Q: What does DFT-r2SCAN give for Ta7Fe6 [R-3m]?
A: The maximum local spin magnetic moment μ_spin within a sphere is 2.29 μ_B.

Q: What does DFT-r2SCAN give for CaPd2Ag [P4/mmm]?
A: The average net Bader charge per Ca atom is 1.33 e, the average net Bader charge per Pd atom is -0.57 e and the average net Bader charge per Ag atom is -0.20 e.